According to r2SCAN, monoclinic Pd3Au2Cd [C2/m] has a unit-cell volume (12 atoms) of 197.0 Å³.
According to r2SCAN, RbBiSiS4 [P21/c] has a unit-cell volume of 764.1 Å³ and a number of formula units Z of 4.
According to LDA, UGa3 [Pm-3m] has a unit-cell volume of 71.86 Å³ and a number of formula units Z of 1.
According to r2SCAN, orthorhombic Ba5SrZrO8 [Immm] has a unit-cell volume of 608.5 Å³ and a number of atoms in the cell of 30.
At the SevenNet-0 (machine-learned potential) level, WPd4 [I4/m] shows a unit-cell volume (Z = 2) of 152.8 Å³.
At the PBEsol level, monoclinic VCr [C2/c] shows a unit-cell volume (Z = 4) of 95.48 Å³.
According to rev-vdW-DF2, rhombohedral SmSI [R-3m] has a unit-cell volume (hexagonal axes) of 585.5 Å³ and a number of atoms in the cell of 18.
According to RPBE, hexagonal BaSi2 [P6/mmm] has a unit-cell volume of 79.09 Å³ and a number of formula units Z of 1.